1. Sc<sub>2</sub>ZrC<sub>2</sub>Cl<sub>2</sub> (R-3m, No. 166): r²SCAN+rVV10 unit-cell volume (hexagonal axes) 345.2 Å³, number of formula units Z 3
2. C2H5F6N2Bi (P21/c): PET-MAD-S 1.6+D3(BJ) (machine-learned potential) conventional cell volume (64 atoms) 734.0 Å³
3. C24H18Cl4Mn2N12 (P-1): r²SCAN+rVV10 volume of the unit cell 687.0 Å³, number of atoms in the cell 60
4. aluminium nitride (Fm-3m, No. 225): CHGNet 0.3.0 (machine-learned potential) cell volume 67.17 Å³, number of atoms in the cell 8
5. tetragonal bismuth(III) oxybromide: r²SCAN+D3(BJ) cell volume V (6 atoms) 125.7 Å³
6. wurtzite zinc telluride: PET-OMat-S (machine-learned potential) cell volume V (Z = 2) 118.3 Å³
7. CaScAu2Ga2 (P-3m1): r²SCAN+SOC unit cell volume 120.2 Å³, number of formula units Z 1
8. Pt<sub>4</sub>Cu<sub>5</sub>Al (P-1, No. 2): PBEsol unit cell volume 130.6 Å³, number of atoms in the cell 10, volume per atom 13.06 Å³